{"formula": "beta-magnesium pyrovanadate", "case": "F substitutional on O, crystallographic site 2i, (x, y, z) = (0.13, 0.46, 0.79)", "xc": "r2SCAN with HSE06 band edges", "free-to-bound emission linewidth at 300 K (hole capture in charge state 0) [eV]": 0.70}
{"formula": "YPdIn", "sg": "Pnma", "xc": "r2SCAN meta-GGA", "electronic density of states at the Fermi level N(EF) [per eV per atom]": 0.49}
{"formula": "rubidium triiodide", "sg": "No. 62", "case": "O substitutional on I, 4c site (0.34, 0.25, 0.35)", "xc": "r2SCAN+rVV10 with HSE06 band edges", "photoluminescence linewidth at 300 K for recombination of a conduction-band electron with the defect in charge state 0 [eV]": 0.34}
{"formula": "TiMnSn₂O₈", "sg": "No. 71", "xc": "HSE06 hybrid DFT", "remark": "doubtful: it includes the strain energy of another functional's geometry", "E_f [eV/atom]": -2.0}